Computed values

Q: What does r2SCAN give for Nb3V2Si3 [P63/mcm]?
A: The DOS at the Fermi level is 0.69 per eV per atom.

Q: What does r2SCAN give for La6RuRh2Pt [R3]?
A: The DOS at the Fermi level is 0.49 per eV per atom.

Q: What does r2SCAN give for Ti2Pd2Zn [P4/mbm]?
A: The DOS at the Fermi level is 0.52 per eV per atom.

Q: What does r2SCAN give for Hf8C3P2N3 [P-3m1]?
A: The DOS at the Fermi level is 0.18 per eV per atom.